Simulation summary

Li4SO (#123) by r²SCAN (remark: doubtful: it includes the strain energy of another functional's geometry) => excess enthalpy over a mechanical mixture of Fm-3m Li2O and Fm-3m Li2S 135.9 meV per atom